Simulation summary

Ni2GeSi in P21, no. 4 | DFT-PBEsol | cell volume: 95.41 Å³ | number of formula units Z: 2
AgIn in P3m1, no. 156 | PW91 | volume of the conventional unit cell (Z = 2): 87.12 Å³
RhPt2Sn4 in C2/m, no. 12 | DFT-PBEsol | volume of the conventional unit cell: 288.7 Å³ | number of atoms in the cell: 14 | volume per atom: 20.62 Å³
SnSi5 in P3m1 | PET-OMAD-S (machine-learned potential) | unit cell volume (Z = 1): 132.9 Å³ | volume per atom: 22.15 Å³